When CuAu-I ordered GaInAs₂ (P4̄m2) is calculated with DFT-PBE, the volume of the unit cell is 106.5 Å³ and the number of formula units Z is 1. We ran r²SCAN-L on MgTi2Zr (P4mm) and found that its volume of the unit cell (Z = 1) is 79.27 Å³. When monoclinic Cr₃Se₄ is calculated with MS2, the volume of the unit cell is 274.6 Å³, the number of atoms in the cell is 14 and the volume per atom is 19.62 Å³. When SrCu₂S₂ (P3̄m1) is calculated with DFT-r2SCAN, the volume of the unit cell (Z = 1) is 92.65 Å³. When Sr4SbTe2Cl (I4/mmm) is calculated with DFT-r2SCAN, the volume of the unit cell is 582.6 Å³, the number of atoms in the cell is 16 and the volume per atom is 36.42 Å³. We ran DFT-r2SCAN on Nb2Rh (P42/mnm) and found that its volume of the unit cell is 497.1 Å³, its number of formula units Z is 10 and its volume per atom is 16.57 Å³. When Ti₃Ni₃SiGe₂ (P6̄2m) is calculated with DFT-PBE, the volume of the unit cell is 123.6 Å³, the number of formula units Z is 1 and the volume per atom is 13.74 Å³. We ran DFT-HSE06 on Zn₂Ge₂PAs₃ (C2) and found that its volume of the unit cell is 353.2 Å³, its number of atoms in the cell is 16 and its volume per atom is 22.08 Å³.